Crystal  Symmetry  Method  Result
RuRhPdPt  P4mm  r2SCAN  elastic constant (C11) 484 GPa; elastic constant (C12) 127 GPa; elastic constant (C13) 186 GPa; elastic constant (C33) 374 GPa; elastic constant (C44) 126 GPa; elastic constant (C66) 104 GPa
LiFe(HPO₃)₂  I-42d  r2SCAN+U  electrons per atom (filled shells, Fe 3d) 5.6; band centre from the valence band top (filled shells, Fe 3d) -5.56 eV; electrons per atom (filled shells, H 1s) 1.0; band centre from the valence band top (filled shells, H 1s) -3.57 eV; electrons per atom (filled shells, P 3p) 1.4; band centre from the valence band top (filled shells, P 3p) -5.13 eV